{"compound": "Ca6SnN2Se", "space_group": "P4/mmm", "method": "r2SCAN meta-GGA", "unit cell volume [Å³]": 224.5, "number of formula units Z": 1}
{"compound": "CsRbH2Cl4", "space_group": "I422", "method": "WC", "unit cell volume [Å³]": 448.6, "number of formula units Z": 2}
{"compound": "Ga2NbSbO8", "space_group": "Cm", "method": "MACE-MPA-0 (machine-learned potential)", "unit cell volume [Å³]": 310.3, "number of formula units Z": 2}
{"compound": "palladium hafnium selenide (PdHfSe2)", "space_group": "P21/c", "method": "r²SCAN+rVV10", "unit cell volume [Å³]": 370.9, "number of atoms in the cell": 16, "volume per atom [Å³]": 23.18}
{"compound": "tantalum aluminum germanide (Ta4AlGe)", "space_group": "I422", "method": "r²SCAN-L", "unit cell volume [Å³]": 202.9, "number of atoms in the cell": 12}
{"compound": "K2Ca7 intermetallic", "space_group": "P-3m1", "method": "r²SCAN+rVV10", "unit cell volume [Å³]": 424.4, "number of atoms in the cell": 9}
{"compound": "YZrZnCd intermetallic", "space_group": "I4/mmm", "method": "BLYP", "unit cell volume [Å³]": 373.5, "number of formula units Z": 4}
{"compound": "yttrium platinum germanide (YPtGe)", "space_group": "P-6m2", "method": "r2SCAN meta-GGA", "unit cell volume [Å³]": 59.61, "number of atoms in the cell": 3}